DFT results

At the r2SCAN+rVV10 level, CsYMnS3 (cesium yttrium manganese sulfide) (Cmcm) shows a density of 3.79 g/cm³, an energy above competing phases of -2 meV/atom and a cohesive energy of 4.81 eV/atom.

According to the Bethe-Salpeter equation (on r2SCAN's bands), ferroelectric sodium nitrite has a binding energy of the lowest singlet exciton by the Bethe-Salpeter equation of 4.596 eV, a height of the first bright exciton above the lowest singlet of 2966 meV, a total oscillator strength of the first bright exciton of 0.21 per nm³, a best-polarised oscillator strength of the first bright exciton of 0.6 per nm³ and a height of the lowest singlet exciton above the lowest triplet of 1094.1 meV.

According to PBEsol, ordered Ba0.25Ca0.75S (Pm-3m) has a density of 3.172 g/cm³, a mean distance to the nearest neighbour of 2.933 Å, a lattice constant a of 5.867 Å, a mean distance from Ca to its 6 nearest neighbours of 2.933 Å and a mean distance from Ba to its 6 nearest neighbours of 2.933 Å.

According to PBEsol, intermetallic CoPtNiAl3 (P4mm) (at the lattice parameters of IrPtNiAl3) has a net moment of 0.1 μB per atom.